First-principles data

We ran DFT-r2SCAN on Ni<sub>4</sub>Pa<sub>3</sub>Si<sub>4</sub> [Immm] and found that its total spin moment per formula unit is 0.00 μB.
When CaFeC2 [Amm2] is calculated with DFT-r2SCAN, the total spin moment per formula unit is 0.00 μB.
We ran DFT-r2SCAN on SnFe<sub>7</sub> [Im-3m] and found that its total spin moment per formula unit is 18.26 μB.
We ran vdW-DF-cx on NiPt2Co [P4/mmm] and found that its total spin moment per formula unit is 3.46 μB.